Calculated properties

Task: estimate the r2SCAN, of the electrons alone, at long wavelengths result for BiGaSe3 (C2/m).
Answer: double refraction 0.124 and refractive index (RI) 3.350

Q: What does r2SCAN, of the electrons alone, at long wavelengths give for Pb2SeI2 (R-3m)?
A: The double refraction is 0.466 and the refractive index (RI) is 2.841.

Q: What does r2SCAN, of the electrons alone, at long wavelengths give for stannous sulfide (P4/nmm)?
A: The double refraction is 0.762 and the refractive index (RI) is 3.630.
Experimentally, SnS (orthorhombic) has a refractive index of 3.6 (single crystal, infrared, extrapolated to zero wavelength, excluding lattice and free-carrier parts, infrared reflection).

Task: estimate the r2SCAN, of the electrons alone, at long wavelengths result for K3LiAu2P2 (C2/m).
Answer: double refraction 0.797 and refractive index (RI) 2.574

Task: estimate the r2SCAN, of the electrons alone, at long wavelengths result for KNbB₂O₆ (Cc).
Answer: double refraction 0.092 and refractive index (RI) 1.806

Q: What does r2SCAN, of the electrons alone, at long wavelengths give for Tl3SbS4 (I-43m)?
A: The double refraction is 0.000 and the refractive index (RI) is 2.614.

Q: What does r2SCAN, of the electrons alone, at long wavelengths give for RbSbB₆O₁₂ (R-3)?
A: The double refraction is 0.159 and the refractive index (RI) is 1.533.

Task: estimate the r2SCAN, of the electrons alone, at long wavelengths result for Cd₃I₄Cl₂ (Pmmn).
Answer: double refraction 0.131 and refractive index (RI) 2.071

Q: What does r2SCAN, of the electrons alone, at long wavelengths give for TlCuThSe3 (Cmcm)?
A: The double refraction is 0.264 and the refractive index (RI) is 2.785.

Q: What does HSE06, of the electrons alone, at long wavelengths give for CaBiO2Cl (P21/m)?
A: The double refraction is 0.138 and the refractive index (RI) is 1.894.

Q: What does r2SCAN, of the electrons alone give for Ra₂SrI₆ (P-3m1)?
A: The double refraction is 0.002 and the refractive index (RI) is 1.879.

Q: What does r2SCAN, of the electrons alone, at long wavelengths give for Ca2CuAlC2 (Ibam)?
A: The double refraction is 0.629 and the refractive index (RI) is 3.560.

Q: What does r2SCAN, of the electrons alone, at long wavelengths give for NaSnP (P6₃mc)?
A: The double refraction is 0.714 and the refractive index (RI) is 2.983.

Task: estimate the r2SCAN, of the electrons alone, at long wavelengths result for BiSbTeSe₂ (P2₁/m).
Answer: double refraction 1.253 and refractive index (RI) 4.593

Q: What does r2SCAN, of the electrons alone, at long wavelengths give for CsHfIO₆ (P312)?
A: The double refraction is 0.224 and the refractive index (RI) is 1.721.

Q: What does r2SCAN, of the electrons alone, at long wavelengths give for CsI₂O₅F (Cm)?
A: The double refraction is 0.289 and the refractive index (RI) is 1.772.

Task: estimate the HSE06, of the electrons alone, at long wavelengths result for Li4(CN2)F2 (Pmna).
Answer: double refraction 0.112 and refractive index (RI) 1.514

Task: estimate the r2SCAN, of the electrons alone, at long wavelengths result for KNaSe (Pnma).
Answer: double refraction 0.012 and refractive index (RI) 1.905

Task: estimate the r2SCAN, of the electrons alone, at long wavelengths result for Ca₂ScSbO₆ (Fm-3m).
Answer: double refraction 0.000 and refractive index (RI) 1.960

Q: What does r2SCAN, of the electrons alone, at long wavelengths give for chalcopyrite InAlAs₂?
A: The double refraction is 0.037 and the refractive index (RI) is 3.130.

Task: estimate the r2SCAN, of the electrons alone, at long wavelengths result for TlC₂N₃ (Imm2).
Answer: double refraction 0.552 and refractive index (RI) 1.888

Q: What does r2SCAN, of the electrons alone, at long wavelengths give for CuAlGe₂As₄ (I-4)?
A: The double refraction is 0.066 and the refractive index (RI) is 3.890.

Q: What does r2SCAN, of the electrons alone give for brannerite cadmium metavanadate?
A: The double refraction is 0.343 and the refractive index (RI) is 2.349.

Q: What does r2SCAN, of the electrons alone, at long wavelengths give for BaAgP (P6₃/mmc)?
A: The double refraction is 0.699 and the refractive index (RI) is 3.282.